{"compound": "trigonal Nb2SiSSe", "space_group": "P3m1", "method": "PBEsol+DMFT", "electronic specific heat coefficient [mJ/(mol K²)]": 4.780}
{"compound": "SmRh2Ge2", "space_group": "I4/mmm", "method": "PBEsol+DMFT", "electronic specific heat coefficient [mJ/(mol K²)]": 7.220}
{"compound": "B2 ScRh", "space_group": "Pm-3m", "method": "PBEsol+DMFT", "electronic specific heat coefficient [mJ/(mol K²)]": 1.662, "experiment": "Sommerfeld coefficient = 1.57 mJ/(mol K²) (CsCl type)"}
{"compound": "orthorhombic Os6Mo2CrSi3", "space_group": "Immm", "method": "PBEsol+DMFT", "electronic specific heat coefficient [mJ/(mol K²)]": 29.82}
{"compound": "VSiC2", "space_group": "Pmn21", "system": "on the lattice of WSiC2", "method": "PBEsol+DMFT", "electronic specific heat coefficient [mJ/(mol K²)]": 10.696}
{"compound": "tetragonal PdHf2Mg2", "space_group": "I4/mmm", "method": "PBEsol+DMFT", "electronic specific heat coefficient [mJ/(mol K²)]": 12.010}
{"compound": "tetragonal FeRhSr2Ge2", "space_group": "P-4m2", "system": "lattice parameters set to Sr2RhFeSi2 values", "method": "PBEsol+DMFT", "electronic specific heat coefficient [mJ/(mol K²)]": 24.516}
{"compound": "tetragonal Mg2Ni5CoC2", "space_group": "I4/mmm", "method": "PBEsol+DMFT", "electronic specific heat coefficient [mJ/(mol K²)]": 30.72}
{"compound": "tetragonal SnV2", "space_group": "I4/mmm", "system": "-1% biaxial strain parallel to (100)", "method": "PBEsol+DMFT", "electronic specific heat coefficient [mJ/(mol K²)]": 6.930}
{"compound": "BaNiPdP4", "space_group": "I-4m2", "method": "PBEsol+DMFT", "electronic specific heat coefficient [mJ/(mol K²)]": 5.705}
{"compound": "tetragonal Al5Cu3Ru", "space_group": "I-4m2", "method": "PBEsol+DMFT", "electronic specific heat coefficient [mJ/(mol K²)]": 12.294}
{"compound": "orthorhombic IrMn", "space_group": "Cmmm", "method": "PBEsol+DMFT", "remark": "not the ground state", "electronic specific heat coefficient [mJ/(mol K²)]": 18.568}
{"compound": "TiCuAl3", "space_group": "P3m1", "method": "PBEsol+DMFT", "electronic specific heat coefficient [mJ/(mol K²)]": 8.190}
{"compound": "trigonal MoSnPtS6", "space_group": "P3m1", "method": "PBEsol+DMFT", "electronic specific heat coefficient [mJ/(mol K²)]": 6.885}
{"compound": "trigonal TiZr2CN2", "space_group": "P3m1", "system": "applied [0001]–[1-100] shear of +2.4%", "method": "PBEsol+DMFT", "electronic specific heat coefficient [mJ/(mol K²)]": 4.956}
{"compound": "hexagonal GaFe3Si2", "space_group": "P6/mmm", "method": "PBEsol+DMFT", "electronic specific heat coefficient [mJ/(mol K²)]": 99.66}
{"compound": "Ni2Ir4GaAl", "space_group": "P4/mmm", "method": "PBEsol+DMFT", "electronic specific heat coefficient [mJ/(mol K²)]": 31.128}
{"compound": "tetragonal TiHfCN", "space_group": "I41md", "method": "PBEsol+DMFT", "electronic specific heat coefficient [mJ/(mol K²)]": 2.904}
{"compound": "1T-NbTe2", "space_group": "P-3m1", "system": "two-dimensional (2D) nanosheet, layer count 1", "method": "PBEsol+DMFT", "electronic specific heat coefficient [mJ/(mol K²)]": 9.459}
{"compound": "cubic SbRh3", "space_group": "Pm-3m", "method": "PBEsol+DMFT", "electronic specific heat coefficient [mJ/(mol K²)]": 4.448}
{"compound": "tetragonal CuNd2O4", "space_group": "I4/mmm", "method": "PBEsol+DMFT", "electronic specific heat coefficient [mJ/(mol K²)]": 3.010}
{"compound": "Mo4GeC2As", "space_group": "P-6m2", "method": "PBEsol+DMFT", "electronic specific heat coefficient [mJ/(mol K²)]": 11.792}
{"compound": "tetragonal Al4CuCo2Pt", "space_group": "I4/mmm", "method": "PBEsol+DMFT", "electronic specific heat coefficient [mJ/(mol K²)]": 19.408}
{"compound": "rhombohedral InCuO3", "space_group": "R3m", "method": "PBEsol+DMFT", "electronic specific heat coefficient [mJ/(mol K²)]": 5.745}